r2SCAN run on BaLaPd₂P₂ (#4) finished: net moment = 0.00 μB/formula unit
PBEsol run on Lu₂FeO₄ (#139) (remark: another spin order may be lower) finished: net moment = 2.47 μB/formula unit
r2SCAN run on PdCuSn (#216) finished: net moment = 0.00 μB/formula unit
r2SCAN run on Cr3Zn2C (P-3m1) finished: net moment = 0.00 μB/formula unit
PBE run on MgGeO₃ ilmenite finished: net moment = 0.00 μB/formula unit
r2SCAN+rVV10 run on Ge₂TeSe (#166) finished: net moment = 0.00 μB/formula unit
r2SCAN+rVV10 run on TeCl₄ (#92) finished: net moment = 0.00 μB/formula unit
r2SCAN+U run on V2Mo2O11 (P21/m) finished: net moment = 0.00 μB/formula unit